{"formula": "Pd4CoCu3O8", "sg": "R-3m", "xc": "CHGNet 0.3.0 (machine-learned potential)", "unit cell volume (hexagonal axes) [Å³]": 545.9, "number of formula units Z": 3, "volume per atom [Å³]": 11.37}
{"formula": "Lu7FeW8O32", "sg": "No. 1", "xc": "r2SCAN+U", "volume of the conventional unit cell [Å³]": 566.4, "number of formula units Z": 1, "volume per atom [Å³]": 11.80}
{"formula": "CsNiFeF6", "sg": "No. 74", "xc": "r2SCAN+U", "unit cell volume [Å³]": 558.4, "number of atoms in the cell": 36}
{"formula": "Cs2TiW3O12", "sg": "R-3m", "xc": "DFT-r2SCAN", "unit-cell volume (hexagonal axes, 54 atoms) [Å³]": 813.2}